DFT results

formula  symmetry  functional  result
trigonal SbTe  P-3m1, #164  r²SCAN+rVV10  square root of the per-axis mean-square displacement (MSD) of Sb at 298 K 0.124 Å; square root of the per-axis mean-square displacement (MSD) of Te at 298 K 0.107 Å
CdI2-type titanium dichloride  -  r²SCAN+U+rVV10  square root of the per-axis mean-square displacement (MSD) of Ti at 298 K 0.115 Å; square root of the per-axis mean-square displacement (MSD) of Cl at 298 K 0.117 Å